Sc3TiNi8 [R3m, no. 160]
functional: r²SCAN
real part of the dielectric constant at a wavelength of 633 nm: -17
ε_2 at 633 nm: 21

Ta3B4 [Immm, no. 71]
functional: r²SCAN
real part of the dielectric constant at a wavelength of 633 nm: -3.0
ε_2 at 633 nm: 19